Calculated properties

Task: estimate the r2SCAN result for monoclinic Ag5GaSn in C2/c.
Answer: mean atoms-in-molecules (AIM) charge on Ag -0.10 e, mean atoms-in-molecules (AIM) charge on Ga 0.27 e and mean atoms-in-molecules (AIM) charge on Sn 0.24 e

Task: estimate the PBEsol result for hexagonal BaCuAs in P-6m2 (remark: without LO-TO splitting).
Answer: highest phonon wavenumber at q = 0 (without LO–TO splitting) 191 cm⁻¹

Q: What does r2SCAN+U give for monoclinic MnIn(BF4)F2 in C2?
A: The shortest B–F bond length is 1.40 Å, the shortest Mn–F bond length is 1.95 Å and the shortest In–F bond length is 2.27 Å.

Task: estimate the r2SCAN+rVV10 result for monoclinic Ba2LaIn2Bi4 in C2/m.
Answer: ε2^inter(3 eV) 17 and ε2^inter(5 eV) 6.7

Q: What does PBEsol give for SnGeP2 in I-42d (remark: without LO-TO splitting)?
A: The highest phonon wavenumber at q = 0 (without LO–TO splitting) is 349 cm⁻¹.

Task: estimate the r2SCAN result for tetragonal Zr2AgIn in I4/mmm.
Answer: small-sphere absorption in water over the 400–700 nm range 17 μm²/μm³ and small-sphere absorption in water over the 700–1350 nm range 7.5 μm²/μm³

Task: estimate the r2SCAN+rVV10 result for monoclinic CsMnNpS3 in P2_1/m.
Answer: average Bader volume per Cs atom 37.3 Å^3, average Bader volume per Mn atom 13.1 Å^3, average Bader volume per Np atom 21.0 Å^3 and average Bader volume per S atom 32.4 Å^3

Task: estimate the mBEEF result for tetragonal Mg5PdIn2 in I4/mmm (under biaxial strain of +1% in the (001) plane).
Answer: strain energy 0.934 meV per atom and ⟨σ∥⟩ (tension positive) 0.828 GPa